Calculated properties

## Zr<sub>3</sub>TiO<sub>8</sub> in P1, triclinic
r²SCAN results
total spin moment: 0.00 μB per formula unit

## LaMg<sub>2</sub>PdSi in I4/mmm, tetragonal
r²SCAN results
net magnetic moment: 0.31 μB/formula unit